Simulation summary

Compound & Space group & Functional & Result \\
\hline
LiMnN$_{2}$ & I-42d, no. 122 & r2SCAN meta-GGA & volume of the unit cell 170.4 Å³; number of atoms in the cell 16 \\
Ca$_{2}$GaPt$_{2}$Sn$_{3}$ & Cm, no. 8 & r2SCAN meta-GGA & volume of the conventional unit cell 350.9 Å³; number of formula units Z 2 \\
AlLaO$_{6}$ScY & I-4, no. 82 & MACE-MPA-0 (machine-learned potential) & unit-cell volume 237.3 Å³; number of atoms in the cell 20; volume per atom 11.87 Å³ \\
B1 barium selenide & - & DFT (PBEsol) & conventional cell volume (Z = 4) 281.0 Å³ \\
C6H14N2Te10 & P-1 & r2SCAN+D4 & unit cell volume 573.1 Å³; number of formula units Z 1 \\
rock-salt RbI & Fm-3m & LAK & conventional cell volume (Z = 4) 397.0 Å³; volume per atom 49.63 Å³ \\
MoNTi & I4$_{1}$md, no. 109 & r2SCAN meta-GGA & unit-cell volume 143.4 Å³; number of atoms in the cell 12 \\
Li2SrTa2O7 & I4/mmm & SevenNet-0 (machine-learned potential) & cell volume V (Z = 2) 293.6 Å³; volume per atom 12.23 Å³ \\
Al$_{3}$CuN$_{5}$Ta & R3m, no. 160 & HSE06 hybrid DFT & unit-cell volume (hexagonal axes, Z = 3) 335.1 Å³; volume per atom 11.17 Å³ \\
Cd3SeC3 & P-6m2 & vdW-DF3-opt2 & unit cell volume (Z = 1) 116.6 Å³; volume per atom 16.66 Å³ \\
C$_{5}$Si$_{4}$Ta & P3m1, no. 156 & DFT (PBEsol) & volume of the unit cell (10 atoms) 110.9 Å³ \\
dicalcium ruthenate & Pbca, no. 61 & r2SCAN meta-GGA & conventional cell volume 356.7 Å³; number of formula units Z 4; volume per atom 12.74 Å³ \\